First-principles data

Compound; Space group; System; Theory; Remark; Result
NaLiB2N2H10; P-1; C on N's site, site 2i at 0.49 0.22 0.12; r2SCAN with HSE06 band edges; -; luminescence band width at 300 K for capture of a hole by the defect with charge -1 0.94 eV
tetragonal perovskite PbTiO3; -; F_O center, 1b site (0.5, 0.5, 0.84); r2SCAN with HSE06 band edges; further charges may be stable; luminescence band width at 300 K for capture of a hole by the defect with charge 0 0.62 eV
orthorhombic Cu2MgSiSe4; Pmn21, orthorhombic; Si_Mg center; r2SCAN with HSE06 band edges; -; PL band width W(300 K) for electron capture by the +1 state 0.34 eV
alpha-Bi2O3; P21/c, monoclinic; C_O center, 4e Wyckoff site, (x, y, z) = (0.28, 0.2, 0.21); r2SCAN with HSE06 band edges; further charges may be stable; PL band width W(300 K) for electron capture by the -1 state 0.48 eV